{"formula": "Ga1 H1 Rb1 Sb1", "sg": "No. 156", "xc": "PBEsol", "unit cell volume [Å³]": 102.1, "number of formula units Z": 1}
{"formula": "delafossite AgInO2", "sg": "R-3m", "xc": "vdW-DF2", "conventional cell volume (hexagonal axes, 12 atoms) [Å³]": 195.4, "volume per atom [Å³]": 16.28}